Simulation summary

Formula  Space group  Case  Theory  Remark  Result
NdCo4B  P6/mmm  -  r²SCAN  -  density of electronic states at ε_F 0.52 per eV per atom
C21H14N2OS  P-1  -  r2SCAN+rVV10  -  calculated smallest direct gap 2.89 eV
ordered GeSe0.25S0.75  P-1  -  r2SCAN+rVV10  -  energy cost of exfoliation per unit area (ΔE_exf) 29.6 meV/Å²
GePSeS glass (atomic ratio Ge:P:Se:S = 36:7:51:6)  -  -  r2SCAN+rVV10  a learned potential made the glass; this method failed its lab check; its conductivities tend to be low  Allen-Feldman thermal conductivity at 600 K 0.175 W/m·K
CaVSi2O6  C2/c  double counting: following, bands: r2scan, kelvin: 600  r2SCAN+DMFT at 600 K  -  magnetic-ion share of the DMFT DOS at the gap edge where that share is smaller (0 if gapless or if a wide band sets the gap) 42 %
Al4TiSnO10  Amm2  -  PBEsol+DMFT  -  largest paramagnetic-state d-shell local moment at long times 0.000 μ_B; maximum short-time (τ = 0) d-shell moment 1.171 μ_B
MgPt4In3  I4/mmm  -  r²SCAN  -  optical reflectivity R at 450 nm 47 %; optical reflectivity R at 550 nm 60 %; optical reflectivity R at 633 nm 63 %; optical reflectivity R at 650 nm 64 %
C5H5Cl2Ru  C2/c  -  r2SCAN+rVV10  -  E_form -0.15 eV atom⁻¹
Y4NiRu2  R-3m  -  r²SCAN  -  Drude plasma energy ħΩ_p 3.37 eV; RMS Fermi velocity 4.57 ×10⁵ m/s; figure of merit ρ_0λ 20.6 ×10⁻¹⁶ Ω m²; lowest plasma frequency ω_p 2.97 eV; maximum plasma frequency 3.55 eV; resistivity × MFP along the best axis 18.7 ×10⁻¹⁶ Ω m²
ScMg4  I4/m  -  r²SCAN  -  smallest magnesium–magnesium separation d_min 3.05 Å; minimum Sc–Mg interatomic distance 3.19 Å
YRh3B2  P6/mmm  -  r²SCAN  -  ε_2 at 0.5 eV excluding the intraband (Drude) term 43; ε_2 at 0.75 eV excluding the intraband (Drude) term 38; ε_2 at 1 eV excluding the intraband (Drude) term 27; ε_2 at 1.25 eV excluding the intraband (Drude) term 28; ε_2 at 1.5 eV excluding the intraband (Drude) term 25; ε_2 at 2 eV excluding the intraband (Drude) term 15
Sr2Al3O6F  P-1  -  r²SCAN  -  stiffness matrix element C44 50.4 GPa; stiffness matrix element C55 52.2 GPa; stiffness matrix element C66 51.2 GPa; stiffness matrix element C14 3.2 GPa; stiffness matrix element C15 -3.6 GPa; stiffness matrix element C16 -1.3 GPa
KBr  Pm-3m  -  diffusion Monte Carlo on cohesion (with LDA's fixed nodes, against r2SCAN)  -  DMC correction to the cohesive energy 0.12 eV atom⁻¹
Sr2FeReO6  C2/m  -  r2SCAN+U  -  minimum Re–O interatomic distance 1.90 Å; minimum Fe–O interatomic distance 2.02 Å; minimum Sr–O interatomic distance 2.60 Å
CrVO4-type InPO4  -  -  r²SCAN  -  Fröhlich polaron constant α of conduction electrons 2.08; polaronic binding energy of a conduction electron 128 meV; polaron effective mass m*_p (electron) 0.57 mₑ; hole–LO-phonon Fröhlich coupling α_h 4.21; hole-polaron binding energy E_b 268 meV; polaronic hole mass 5.0 mₑ
Ag2CuPS4  I-4  -  r²SCAN  -  E above hull 7 meV atom⁻¹; E_coh 3.40 eV atom⁻¹; density 4.57 g/cm³